{"formula": "bixbyite In2O3", "case": "W_{In}-Si_{In} pair", "xc": "PBE0", "binding energy (positive if they attract) (Si_In(+1) + W_In(+3) → Si_In–W_In(+4)) [eV]": -0.04}
{"formula": "hexagonal Cu3O19Ta7", "sg": "P63/m", "case": "(10-12) face", "xc": "r²SCAN", "surface energy [J/m2]": 1.35}
{"formula": "rhombohedral O6SbScZn2", "sg": "R3", "xc": "optB88-vdW", "remark": "doubtful", "hole mass (harmonic mean over directions) [m_e]": 4.342}
{"formula": "monoclinic Br5IRb2U", "sg": "Cm", "xc": "r²SCAN+U", "magnetisation [T]": 0.065}
{"formula": "TaNb4Sn", "sg": "C2/m", "xc": "r²SCAN", "field gradient Vzz (Ta) [×10²¹ V/m²]": 20.3, "field gradient's asymmetry (Ta)": 0.34, "quadrupole coupling size (Ta) [MHz]": 1557, "highest NQR line (Ta) [MHz]": 330, "field gradient Vzz (Sn) [×10²¹ V/m²]": -6.25, "field gradient's asymmetry (Sn)": 0.06}
{"formula": "cubic Cu3F12HgRb4", "sg": "Im-3m", "xc": "HSE", "calculated band gap [eV]": 1.89}
{"formula": "orthorhombic InOF(011) on a monoclinic Y2GeO5(10-1) substrate", "xc": "r²SCAN+rVV10 with HSE06 band edges", "valence offset (film less substrate) [eV]": -0.24, "conduction offset (film less substrate) [eV]": -2.96}
{"formula": "orthorhombic Ca3PbSe4", "sg": "Cmmm", "xc": "r²SCAN shifted to the HSE06 gap+SOC", "refractive index at long wavelengths": 2.58, "electronic permittivity": 6.67, "refractive index at 589 nm": 2.83, "birefringence at long wavelengths": 0.021, "birefringence at 589 nm": 0.052, "onset of direct absorption at 1 per μm [eV]": 2.58}
{"formula": "Hf2Ti2P", "sg": "P-3m1", "xc": "PBEsol+DMFT", "calculated band gap [eV]": 0.00}
{"formula": "orthorhombic Hf4SSe", "sg": "Amm2", "xc": "r²SCAN", "calculated band gap [eV]": 0.00}
{"formula": "monoclinic Br4NbORb", "sg": "C2", "case": "at 300 K", "xc": "r²SCAN+rVV10", "frequency below which heat is carried (50%) [cm-1]": 53, "frequency below which heat is carried (90%) [cm-1]": 799}
{"formula": "rhombohedral Rh4ScZn3", "sg": "R-3m", "xc": "r²SCAN", "nearest neighbours (Rh–Zn) [Å]": 2.56, "nearest neighbours (Sc–Rh) [Å]": 2.65}